First-principles data

* Li3As in P63/mmc: HSE06 + SOC undoped Seebeck coefficient (a, 600 K) -265 μV/K, undoped Seebeck coefficient (a, 900 K) -184 μV/K, undoped Seebeck coefficient (c, 600 K) -842 μV/K, undoped Seebeck coefficient (c, 900 K) -595 μV/K
* monoclinic AlGa<sub>3</sub>N<sub>4</sub> in Pm, #6: the study of doping limits (r²SCAN, against HSE06's band edges) n-type doping limit below the conduction-band bottom -0.84 eV, p-type doping limit above the valence-band top 0.26 eV
* trigonal CrMo<sub>2</sub>NiP<sub>12</sub>Si<sub>6</sub> in P31m, #157, temperature: 300: Boltzmann equation in PET-MAD, on a structure that the potential relaxed and DFT didn't mean lattice thermal conductivity at 300 K by the Boltzmann equation in a learned potential 3.97 W/(m K), lattice thermal conductivity in its best direction at 300 K by the Boltzmann equation in a learned potential 5.44 W/(m K), lattice thermal conductivity in its worst direction at 300 K by the Boltzmann equation in a learned potential 1.03 W/(m K), ratio of the best direction's lattice thermal conductivity to the worst's at 300 K by the Boltzmann equation in a learned potential 5.29, mean lattice thermal conductivity with one isotope of each element at 300 K by the Boltzmann equation in a learned potential 4.04 W/(m K), mean width of the phonons, as a share of their frequency, at 300 K by the Boltzmann equation in a learned potential 1.13 %
* Mn3Am2Sb4S12 in C2/m: r²SCAN (remark: One compound that might be among its lowest competing phases, Am6Sb6S17 (structure by analogy, space group P2_12_12_1, with 116 atoms in its primitive cell), went uncalculated, so the energy above the hull may be too low) energy above hull 17 meV/atom
* triclinic F<sub>7</sub>PSi(1-10) surface in P1, #1: r²SCAN+rVV10 surface energy 0.1 J/m2
* triclinic As<sub>32</sub>CaCd<sub>15</sub>Ge<sub>15</sub>Si in P1, #1: HSEsol volume 25 Å³/atom
* cubic CCr<sub>3</sub>Ga in Pm-3m, #221: r²SCAN colour CIELAB (L*) 76, colour CIELAB (a*) 1, colour CIELAB (b*) 1, colour CIELAB (C*) 2
* tetragonal Bi<sub>2</sub>Pd<sub>4</sub>Sb<sub>2</sub>Zr<sub>3</sub> in I-42m, #121: r²SCAN hole mass (in the ab plane) 0.38 m_e
* cubic AlMn<sub>4</sub>Zr(100) surface in F-43m, #216, terminated by a half layer of Mn over Al: r²SCAN work function 3.9 eV
* Pd7AuGe2 in I4/mmm: r²SCAN mean Bader basin volume (Pd) 16.8 Å³, mean Bader basin volume (Au) 18.0 Å³, mean Bader basin volume (Ge) 12.5 Å³
* zinc-blende AlAs in F-43m, #216, (C<sub>As</sub>–O<sub>As</sub>) defect complex: HSE binding energy (positive if they attract) (Fermi level at the valence band's top) 0.72 eV, binding energy (positive if they attract) (Fermi level at mid-gap) 0.72 eV, binding energy (positive if they attract) (Fermi level at the conduction band's bottom) -0.08 eV, binding energy (positive if they attract) (between neutral defects) 2.14 eV
* triclinic GeK<sub>2</sub>Li<sub>2</sub>O<sub>4</sub> in P-1, #2: r²SCAN mean Bader basin volume (K) 19.3 Å³, mean Bader basin volume (Li) 2.9 Å³, mean Bader basin volume (Ge) 8.2 Å³, mean Bader basin volume (O) 18.0 Å³
* monoclinic FeNiO<sub>6</sub>Y<sub>2</sub> in P2<sub>1</sub>/c, #14: r²SCAN+U formation energy -2.7 eV/atom
* tetragonal AgAu<sub>2</sub>Pd in P4/mmm, #123: r²SCAN wavelength (dip in reflectance) 500 nm, reflectance (dip in reflectance) 47 %
* In<sub>0.25</sub>Ga<sub>0.75</sub>As/GaAs(001) heterojunction: HSE valence band offset (In0.25Ga0.75As less GaAs) 0.12 eV, conduction band offset (In0.25Ga0.75As less GaAs) -0.25 eV
* tetragonal GeIn<sub>2</sub>N<sub>4</sub>Zn in I-42m, #121, Al<sub>i</sub>: r²SCAN (remark: with one Ge atom pushed out of its site, may include the filling of a band) voltage for one added Al atom -0.65 V
* ZnIn2TeS3 in P2/m: HSE06, with r²SCAN's spin-orbit correction calculated band gap in the photodiode 1.55 eV
* tetragonal HfMgTe<sub>4</sub>Tl<sub>2</sub> in I-42m, #121: r²SCAN50 calculated band gap 3.5 eV
* triclinic O<sub>9</sub>Rb<sub>2</sub>Si<sub>4</sub> in P-1, #2: an optimally tuned hybrid (PBE-based) tuned share of exact exchange at short range 36.9 %, spread of the Wannier function that it's tuned on 2.16 Å²
* Cu2CrSe4 in I-42m: r²SCAN+rVV10 (remark: without LO-TO splitting) highest zone-center phonon 374 cm-1
* tetragonal AsO<sub>4</sub>Pt in I4<sub>1</sub>md, #109: r²SCAN colour CIELAB (L*) 65, colour CIELAB (a*) -2, colour CIELAB (b*) 23, colour CIELAB (C*) 23
* CdAl2Cl8 in Pc: r²SCAN+rVV10 elastic constant (C46) -0.2 GPa
* Er5Ge3C in P63/mcm: r²SCAN states at the Fermi level 0.68 per eV per atom
* orthorhombic O<sub>3</sub>Sr<sub>2</sub>Zn in Immm, #71: r²SCAN energy above hull 90 meV/atom, cohesive energy 4.71 eV/atom, density 5.35 g/cm³